DFT results

CsBa₂Pd₂Si₁₅ (F4̄3m) by r2SCAN meta-GGA => cell volume V 3424 Å³, number of formula units Z 8
Ac₃Ga₂RhO₉ (P3̄m1) by r2SCAN meta-GGA => cell volume V 186.8 Å³, number of atoms in the cell 15
KLiPaSe₃ (Cmcm) by r²SCAN+rVV10 => cell volume V 656.6 Å³, number of formula units Z 4
GaB3N3P (R3m) by DFT-LDA => cell volume V (hexagonal axes, Z = 3) 203.7 Å³
MnTcI3Br3 (P1) by r²SCAN+U => cell volume V 283.7 Å³, number of atoms in the cell 8
Sr5SnSi2 (I4/mcm) by r2SCAN meta-GGA => cell volume V 1092 Å³, number of atoms in the cell 32, volume per atom 34.12 Å³
Y₃PbC (Pm3̄m) by r2SCAN meta-GGA => cell volume V (Z = 1) 118.2 Å³
ScAl2In3N6 (P31m) by MS2 => cell volume V 162.5 Å³, number of formula units Z 1, volume per atom 13.54 Å³